First-principles data

- BeMgSi$_2$P$_4$ [I-4], Mg-site Ag: the study of a defect (r²SCAN, along one configuration coordinate) full width at half maximum of the defect emission at 300 K 0.23 eV, Huang-Rhys factor of the defect 3.2
- Ag2GeS3 [Cmc21], Cr on Ge's site: the study of a defect (r²SCAN, along one configuration coordinate) full width at half maximum of the defect emission at 300 K 0.30 eV, Huang-Rhys factor of the defect 8.5
- bixbyite In2O3 [Ia-3], V on In's site: the study of a defect (r²SCAN, along one configuration coordinate) full width at half maximum of the defect emission at 300 K 0.53 eV, Huang-Rhys factor of the defect 10.1
- chalcopyrite-type zinc germanium diphosphide, Ge-site Bi: the study of a defect (r²SCAN, along one configuration coordinate) full width at half maximum of the defect emission at 300 K 0.24 eV, Huang-Rhys factor of the defect 4.6